Calculated properties

CaMg₃Te₄ (space group Pm3̄m) by TM → volume of the unit cell (8 atoms) 218.7 Å³, volume per atom 27.34 Å³
HgPb₂Se₄Zn (space group Pm) by PET-OMat-S (machine-learned potential) → volume of the unit cell 262.8 Å³, number of formula units Z 1, volume per atom 32.85 Å³
ordered GaTe₀.₂₅Se₀.₂₅S₀.₅ (space group P3m1) by PBE+D3(BJ) → volume of the unit cell 194.3 Å³, number of atoms in the cell 8
BaF₄Pd (space group Cmc2₁) by r2SCAN → volume of the unit cell (Z = 4) 392.2 Å³, volume per atom 16.34 Å³
Mn4RhAu3Sb4 (space group P-43m) by PBEsol → volume of the unit cell 245.7 Å³, number of formula units Z 1, volume per atom 20.47 Å³
H₇NO₈P₂Zn (space group P2₁/c) by r2SCAN+rVV10 → volume of the unit cell (76 atoms) 731.1 Å³, volume per atom 9.620 Å³
chalcopyrite CdSnAs2 (space group I-42d) by PBEsol → volume of the unit cell 448.3 Å³, number of atoms in the cell 16
As₂Co₂La (space group Fmmm) by PBEsol → volume of the unit cell (20 atoms) 331.8 Å³, volume per atom 16.59 Å³
B₆Ca₁₀Ge₁₆O₅₁ (space group Pba2) by rVV10 → volume of the unit cell (166 atoms) 1952 Å³
B₇CaLiSi (space group Pmc2₁) by r2SCAN → volume of the unit cell (Z = 2) 225.8 Å³, volume per atom 11.29 Å³
alpha-O₄Sr₂V (space group I4/mmm) by PBEsol → volume of the unit cell 180.2 Å³, number of formula units Z 2
CFeY₂Zn (space group P4/mmm) by PBEsol → volume of the unit cell 86.89 Å³, number of formula units Z 1
Li₂MoO₆Ti (space group Pnn2) by r2SCAN+rVV10 → volume of the unit cell (Z = 2) 204.0 Å³
Ba₃CoCu₂La₆ (space group P3̄1c) by r2SCAN → volume of the unit cell (Z = 2) 934.1 Å³, volume per atom 38.92 Å³
Pb5C3Ge2 (space group I-4m2) by WC → volume of the unit cell (Z = 2) 481.4 Å³
AuIr₂Lu₃Mg₃ (space group P6̄2m) by PBEsol → volume of the unit cell (Z = 1) 177.8 Å³
L10 PdAu (space group P4/mmm) by r2SCAN → volume of the unit cell (Z = 1) 32.32 Å³
Ba₂NbO₆Zr (space group P4/mmm) by PET-MAD-S 1.6 (machine-learned potential) → volume of the unit cell 143.2 Å³, number of formula units Z 1
yttrium monoaluminate (YAlO₃) (space group R3̄c) by r2SCAN → volume of the unit cell (hexagonal axes, 30 atoms) 303.0 Å³
ordered Hf₀.₅Ti₀.₅Ni (space group Amm2) by r2SCAN → volume of the unit cell (8 atoms) 118.6 Å³, volume per atom 14.83 Å³
Mn₄NbW (space group P3̄m1) by PET-OMat-S (machine-learned potential) → volume of the unit cell (Z = 2) 153.4 Å³
HgK₂Se₄Sn (space group I4̄2m) by r2SCAN+rVV10 → volume of the unit cell (Z = 2) 448.5 Å³
CaPdY (space group Pnma) by PBE → volume of the unit cell (Z = 4) 324.5 Å³, volume per atom 27.04 Å³
Br₈Ga₂Mg (space group I4̄m2) by r2SCAN+rVV10 → volume of the unit cell 706.9 Å³, number of formula units Z 2
Cm₂O₃ (space group P3̄m1) by r2SCAN → volume of the unit cell (5 atoms) 74.85 Å³
FeO₆Si₂Sr (space group Pbcn) by r2SCAN+U → volume of the unit cell (40 atoms) 475.2 Å³
BInP₂ (space group P3m1) by r2SCAN → volume of the unit cell (Z = 2) 145.2 Å³
AgLaO₂ (space group R3̄m) by r2SCAN → volume of the unit cell (hexagonal axes) 233.0 Å³, number of atoms in the cell 12
tungsten mononitride (WN) (space group P6₃mc) by PBEsol → volume of the unit cell (Z = 2) 46.38 Å³
CdHg5Se3S3 (space group Pm) by PBE → volume of the unit cell (12 atoms) 343.0 Å³
BiKO₆Sr₃ (space group R3̄c) by r2SCAN → volume of the unit cell (hexagonal axes) 1057 Å³, number of atoms in the cell 66, volume per atom 16.02 Å³
BaO₆PbSn₂ (space group I4̄2m) by PBE → volume of the unit cell (20 atoms) 287.4 Å³, volume per atom 14.37 Å³